1. Sc₃HfTiN₄ [C2/m]: MACE-MPA-0 (machine-learned potential) ΔHf -1.71 eV atom⁻¹
2. copper(II) arsenate [P1̄]: r²SCAN+rVV10 ΔHf -1.12 eV atom⁻¹; vs experiment: Cu3(AsO4)2 (P21/c): formation enthalpy -1522.6 kJ/mol (298 K)
3. ZrNb2Mo [Immm]: DFT-r2SCAN ΔHf -0.01 eV atom⁻¹
4. Na₃Sr₃AsPSb [P6̄]: DFT-PBEsol ΔHf -0.83 eV atom⁻¹
5. K₂LiVSe₄ [Fddd]: r²SCAN+rVV10 ΔHf -1.22 eV atom⁻¹
6. BaOsO₄I [C2/m]: r²SCAN+rVV10 ΔHf -1.62 eV atom⁻¹
7. SnSi₈C [R3m]: revTPSS (remark: doubtful: it includes the strain energy of another functional's geometry) ΔHf 0.28 eV atom⁻¹
8. CaCu4Sb2 [P42/mnm]: DFT-PBEsol ΔHf -0.23 eV atom⁻¹